[r2SCAN meta-GGA] Mo3Sr2O8 (C2/m, #12): mean Mo-site bond distance (CN = 6) = 2.047 Å